According to rVV10, Mo₂W₂S₇Se in P3m1 (biaxially strained by +0.75% in the (0001) plane) has a lowest optical phonon at the zone centre (negative if imaginary) of 16.54 cm⁻¹.
According to r2SCAN, PbPdTi in F4̄3m (temperature: 300, grain: 50) has a lattice thermal conductivity in its best direction at 300 K by the Boltzmann equation in r2SCAN of 9.12 W/(m K), a mean lattice thermal conductivity with one isotope of each element at 300 K by the Boltzmann equation in r2SCAN of 9.29 W/(m K), a share of the heat-carrying phonons' scattering that is by four-phonon collisions at 300 K by the Boltzmann equation in r2SCAN of 10.0 %, a free path beyond which half of the heat is carried at 300 K by the Boltzmann equation in r2SCAN of 132.1 nm, a lattice thermal conductivity along a at 300 K by the Boltzmann equation in r2SCAN of 9.12 W/(m K) and a lattice thermal conductivity along b at 300 K by the Boltzmann equation in r2SCAN of 9.12 W/(m K).
According to r2SCAN+U+rVV10 and HSE06, W₂OF₈ in P1 has a largest shear thickness coupling k2 of 1.1 %, a largest clamped film e31f of 0.13 C/m² and a largest harvesting figure of 0.24 GPa.
At the r2SCAN+rVV10 level, TaCoTe₄ in Pmn2₁ shows an elastic constant (C44) of 8.7 GPa, an elastic constant (C55) of 15.6 GPa and an elastic constant (C66) of 40.4 GPa.